Computed values

Compound  Space group  Method  Calculated onset energy in excess of the band gap Eg [eV]  Lowest photon energy with direct absorption coefficient α_dir ≥ 10 μm⁻¹ [eV]  α at 589 nm (direct transitions only) [per μm]  η_max of an ideal 0.5 μm thick solar cell (direct transitions only) [%]
Sr2CeNpP4  P2/m, no. 10  r2SCAN+rVV10 shifted to the HSE06 gap  0.08  1.19  38  28.5
K2ZrI6  R-3, no. 148  r2SCAN shifted to the HSE06 gap + spin-orbit coupling  0.05  2.68  0.00  12.7
LaBiO4  I41/a  r2SCAN shifted to the HSE06 gap  0.05  3.22  0.00  7.3
Se  C222_1, no. 20  r2SCAN+rVV10 shifted to the HSE06 gap  0.18  2.34  0.00  15.4